First-principles data

Compound & Space group & Method & Unit cell volume [Å³] & Number of formula units Z & Volume per atom [Å³] \\
\hline
magnesium yttrium nitride MgY₃N & Pmmm & DFT-LDA & 110.9 & 1 & 22.17 \\